With r2SCAN with HSE06 band edges, we obtain for F on O's site in Ba3(PO4)2 [R-3m] (site 6c at 0 0 0.33, in the growth that favours it most) a defect formation energy at mid-gap of 0.95 eV.

With r2SCAN with HSE06 band edges, we obtain for a Cl(S) center in NbCuS₃ [Pnma, #62] (site 4c at 0.42 0.25 0.1, in the growth that favours it most) (remark: further charges may be stable) a defect formation energy at mid-gap of 0.26 eV.

With r2SCAN with HSE06 band edges, we obtain for a Hᵢ center in LuSeO₃F [P2₁/m, #11] (in the growth that favours it most) a defect formation energy at mid-gap of 1.33 eV.

Calculations on La on Sr's site in rock-salt SrSe [Fm-3m] (in the growth that favours it most) with r2SCAN+rVV10 with HSE06 band edges (remark: further charges may be stable) yield a defect formation energy at mid-gap of -0.82 eV.